Simulation summary

[PBEsol] Sb4AlNAs4 (space group I-4), +1% uniaxial strain along [110], other dimensions held: lowest ω_opt(Γ) (< 0 if imaginary) = 49.30 1/cm
[r2SCAN] ScAg5Zn2 (space group Amm2): interband contribution to ε2 at 0.5 eV = 125, interband contribution to ε2 at 0.75 eV = 56, interband contribution to ε2 at 1 eV = 42, interband contribution to ε2 at 1.25 eV = 34, interband contribution to ε2 at 1.5 eV = 22, interband contribution to ε2 at 2 eV = 14
[HSE06] a-Zr2Al2O7, S(O) (remark: this method failed its lab check; a learned potential made the glass; the carrier often lies away from the defect): std. dev. of the 0/-1 charge transition level (above VBM, over sites) = 0.17 eV
[r2SCAN+rVV10] niobium tin carbide MAX phase: ΔHf = -0.5 eV per atom
[r2SCAN] Th2Co2In (space group Cmmm): ΔHf = -0.3 eV per atom
[r2SCAN] scheelite-type YVO4 (space group I41/a): Y RMS displacement per axis at 0 K = 0.035 Å, V RMS displacement per axis at 0 K = 0.037 Å, O RMS displacement per axis at 0 K = 0.057 Å
[r2SCAN+rVV10] amorphous indium zinc germanium oxide (Zn/(In+Zn+Ge) = 0.32, Ge/(In+Zn+Ge) = 0.23) (remark: a learned potential made the glass): mass density (ρ) = 5.89 g/cm^3
[r2SCAN] CdHgVO4 (space group Cm): maximum local spin moment = 0.804 μB